Calculated properties

crystal, symmetry, theory, interband contribution to ε2 at 3 eV, interband contribution to ε2 at 5 eV
zirconium zinc nitride Zr3ZnN, "Pm-3m, cubic", r2SCAN, 18, 7.1
Ti-Cu-Ga compound TiCuGa, "P6_3/mmc, hexagonal", r2SCAN, 11, 18